First-principles data

At the PET-OMAD-S (machine-learned potential) level, NaMgAs [P4/nmm] shows a conventional cell volume (6 atoms) of 136.6 Å³.
According to GFN1-xTB (tight binding), In4NP2As [R3m] has a unit-cell volume (hexagonal axes) of 586.3 Å³ and a number of atoms in the cell of 24.
According to HSE06+D3, Ba3GeS5 [Pnma] has a unit cell volume of 948.2 Å³, a number of formula units Z of 4 and a volume per atom of 26.34 Å³.
According to DFT-LDA, TiNi4S4 [I-42m] has a unit cell volume (18 atoms) of 266.0 Å³ and a volume per atom of 14.78 Å³.
At the r²SCAN+rVV10 level, GeTa2O6 [C2/c] shows a unit-cell volume of 447.8 Å³ and a number of formula units Z of 4.
At the r2SCAN meta-GGA level, Hf2NbTiN2 [Amm2] shows a volume of the conventional unit cell (12 atoms) of 169.7 Å³.
According to GGA-PBE, lutetium orthoaluminate [I4/mcm] has a unit cell volume of 198.0 Å³ and a number of atoms in the cell of 20.
According to GGA-PBE, Lu4Ru7Ge6 [Im-3m] has a unit cell volume (34 atoms) of 570.5 Å³.
According to MACE-MPA-0 (machine-learned potential), ZrO2 [Pca21] has a volume of the unit cell (Z = 4) of 141.8 Å³ and a volume per atom of 11.82 Å³.
According to CHGNet 0.3.0 (machine-learned potential), KRbSn2O3 [R-3m] has a unit cell volume (hexagonal axes, Z = 3) of 518.7 Å³ and a volume per atom of 24.70 Å³.
At the HSE06 hybrid DFT level, WPt2 [Immm] shows a cell volume (6 atoms) of 90.09 Å³.
At the GGA-PBEsol level, BaPdO3 [P63/mmc] shows a unit cell volume of 144.7 Å³ and a number of atoms in the cell of 10.
According to GGA-PBEsol, Ag5GaAs [P4/mmm] has a unit cell volume of 124.8 Å³, a number of atoms in the cell of 7 and a volume per atom of 17.82 Å³.
According to GGA-PBEsol, Li2Be2PSb [P4mm] has a unit cell volume of 91.06 Å³ and a number of formula units Z of 1.
At the r2SCAN meta-GGA level, AgAlSeS [I212121] shows a conventional cell volume (Z = 4) of 365.1 Å³ and a volume per atom of 22.82 Å³.
At the r2SCAN meta-GGA level, β1-NiZn [P4/mmm] shows a unit cell volume of 23.20 Å³ and a number of formula units Z of 1.
At the GGA-PBE level, cubic Rb2HfI6 shows a cell volume (Z = 4) of 1654 Å³.
At the GGA-PBEsol level, Ca2OS [I-42d] shows a cell volume (16 atoms) of 320.1 Å³.
At the r²SCAN+U level, SrV4O9 [P4/n] shows a unit cell volume of 371.3 Å³ and a number of formula units Z of 2.
At the r²SCAN+U level, MgFe2O3 [C2] shows a unit cell volume (Z = 2) of 120.1 Å³.
At the EAM (force field) level, Fe5Co4 [I4/mmm] shows a unit cell volume (Z = 2) of 205.1 Å³ and a volume per atom of 11.39 Å³.
According to r²SCAN+rVV10, Cs2MoBr6 [I4/mmm] has a cell volume V (Z = 2) of 603.9 Å³.
According to r2SCAN meta-GGA, Hg15Cd16RhO16Se16 [P1] has a volume of the conventional unit cell (64 atoms) of 1367 Å³ and a volume per atom of 21.36 Å³.
According to r2SCAN meta-GGA, MnTh2CN2 [Immm] has a cell volume V of 178.2 Å³, a number of formula units Z of 2 and a volume per atom of 14.85 Å³.
At the r2SCAN meta-GGA level, InAlSiS4 [I-4] shows a unit-cell volume (Z = 2) of 358.7 Å³.
At the MACE-MPA-0 (machine-learned potential) level, TaCr2C2 [R-3m] shows a unit-cell volume (hexagonal axes) of 155.0 Å³ and a number of formula units Z of 3.
At the MS-PBEl level, TlKS [Pnma] shows a unit cell volume of 399.4 Å³ and a number of formula units Z of 4.
According to r2SCAN meta-GGA, Co3Ni2Al3 [P4/mmm] has a conventional cell volume (Z = 1) of 92.72 Å³.
According to r2SCAN meta-GGA, Ta7Ir6Cu [P4/mmm] has a unit cell volume of 219.8 Å³, a number of formula units Z of 1 and a volume per atom of 15.70 Å³.
According to DFT-LDA, Ta2NbC3 [P-3m1] has a volume of the conventional unit cell of 64.37 Å³ and a number of formula units Z of 1.
According to r2SCAN meta-GGA, V6Bi [P4/nmm] has a unit-cell volume (Z = 2) of 228.2 Å³.
According to GGA-PBE, CdHgSe2 [P3m1] has a unit cell volume of 121.0 Å³ and a number of atoms in the cell of 4.